DFT results

Q: What does r2SCAN give for Nb6CoRh in Pm-3?
A: The volume of the unit cell is 132.9 Å³, the number of atoms in the cell is 8 and the volume per atom is 16.61 Å³.

Task: estimate the r2SCAN result for ZrReO4 in I41md.
Answer: cell volume V 289.2 Å³ and number of atoms in the cell 24

Q: What does r2SCAN give for SnHgS2 in P-3m1?
A: The unit cell volume (4 atoms) is 106.9 Å³ and the volume per atom is 26.72 Å³.

Q: What does PET-OMat-S (machine-learned potential) give for Mo3In in Cmmm?
A: The unit cell volume (8 atoms) is 137.2 Å³ and the volume per atom is 17.15 Å³.